Calculations on GdMgCsS₃ (No. 63) with PBE+U yield a cell volume V (Z = 4) of 715.0 Å³ and a volume per atom of 29.79 Å³.

With r2SCAN, we obtain for CdMnIn₂F₆ (No. 225) (remark: not the ground state) a volume of the conventional unit cell (Z = 4) of 643.2 Å³ and a volume per atom of 16.08 Å³.

Calculations on nickel(III) phosphate (No. 14) with r2SCAN+U yield a unit cell volume of 366.2 Å³ and a number of atoms in the cell of 24.

Calculations on AgMg₅ (No. 194) with r2SCAN yield a volume of the conventional unit cell (Z = 2) of 258.2 Å³ and a volume per atom of 21.52 Å³.